Computed values

We ran r²SCAN on AlAsTe (Pca21) and found that its volume of the unit cell is 277.6 Å³ and its number of atoms in the cell is 12.

When BeAl₂GeAs₄ (I4̄2m) is calculated with r²SCAN, the cell volume is 342.4 Å³, the number of atoms in the cell is 16 and the volume per atom is 21.40 Å³.

We ran r²SCAN on Ti₃MoW₂Ge₂Si (Amm2) and found that its volume of the conventional unit cell is 277.2 Å³ and its number of formula units Z is 2.

We ran r²SCAN+rVV10 on Rb₂Ga₂Se₃ (C2/m) and found that its unit cell volume is 824.6 Å³ and its number of formula units Z is 4.

When GeSb₂S₄ (R3m) is calculated with rVV10, the conventional cell volume (hexagonal axes) is 510.1 Å³, the number of atoms in the cell is 21 and the volume per atom is 24.29 Å³.

We ran PET-MAD-S 1.6 (machine-learned potential) on ordered RbBr₀.₅Cl₀.₅ (P4/mmm) and found that its unit cell volume (4 atoms) is 132.1 Å³ and its volume per atom is 33.03 Å³.

We ran r²SCAN on NaBa₂ReO₆ (I4/m) and found that its conventional cell volume (Z = 2) is 286.4 Å³.

We ran GGA-PBEsol on SrCa4Mg (P4/mmm) and found that its cell volume (Z = 1) is 234.5 Å³ and its volume per atom is 39.09 Å³.

When InAl₅P₆ (P3m1) is calculated with PET-OMAD-S+D3(BJ) (machine-learned potential), the volume of the unit cell (Z = 1) is 248.3 Å³.

When Ta2NbW2Mo4 (C2/m) is calculated with MACE-MPA-0 (machine-learned potential), the conventional cell volume is 297.3 Å³ and the number of formula units Z is 2.

When Np₂Rh₂Zn (P4/mbm) is calculated with r²SCAN, the conventional cell volume is 200.6 Å³ and the number of formula units Z is 2.

We ran r²SCAN on spinel Y₂MgS₄ and found that its conventional cell volume is 1383 Å³ and its number of formula units Z is 8.